Simulation summary

SnPbSTe in Amm2, orthorhombic was studied in DFT (LDA), where its volume of the unit cell (Z = 2) equals 221.6 Å³.

Within DFT-HSE06, Pb3FeMn2 in Cmmm, orthorhombic (remark: doubtful) is found to have a unit cell volume (12 atoms) of 282.2 Å³.

BaSiSe3 in Cmc21, orthorhombic was studied in r2SCAN+rVV10, where its cell volume V equals 562.2 Å³, its number of atoms in the cell equals 20 and its volume per atom equals 28.11 Å³.

Within CHGNet 0.3.0 (machine-learned potential), CdGaInO4 in R3m, rhombohedral is found to have a unit cell volume (hexagonal axes, Z = 3) of 280.4 Å³.

Within r2SCANh, VTiCsF6 in Imma, orthorhombic is found to have a unit cell volume of 587.9 Å³ and a number of formula units Z of 4.

Ti4Ba3SrO12 in Amm2, orthorhombic was studied in MACE-MPA-0+D3(BJ) (machine-learned potential), where its unit cell volume equals 511.4 Å³ and its number of formula units Z equals 2.

Within vdW-DF-C09, ZnLiRbSe2 in I-4m2, tetragonal is found to have a unit cell volume of 235.1 Å³ and a number of atoms in the cell of 10.

inverse spinel NFO in Imma, orthorhombic was studied in r2SCAN+U+rVV10, where its volume of the unit cell (Z = 4) equals 289.5 Å³.

Within DFT-PBEsol, AgAl in P4/mmm, tetragonal is found to have a volume of the unit cell of 32.37 Å³ and a number of atoms in the cell of 2.

GeSiO4 in P-421m was studied in MACE-MPA-0 (machine-learned potential), where its cell volume equals 106.4 Å³ and its number of formula units Z equals 2.

GaAlZnO4 in Imma, orthorhombic was studied in SCAN+rVV10, where its unit-cell volume equals 274.6 Å³ and its number of formula units Z equals 4.

Within DFT-HSE06, Ta2MoHfSi4 in Pmmm, orthorhombic is found to have a volume of the conventional unit cell (8 atoms) of 125.5 Å³.

YScPb in I4/mmm was studied in DFT-r2SCAN, where its volume of the conventional unit cell (Z = 4) equals 326.7 Å³.

Li11MoTc9O40 in Amm2 was studied in DFT-r2SCAN, where its unit cell volume (122 atoms) equals 1582 Å³.

Al2GaCsAs2Te2 in R3m, rhombohedral was studied in HSE06+D3, where its cell volume (hexagonal axes, 24 atoms) equals 684.5 Å³.

Within DFT-r2SCAN, Na2Sr2O6 in I213, cubic is found to have a volume of the unit cell of 534.0 Å³ and a number of formula units Z of 4.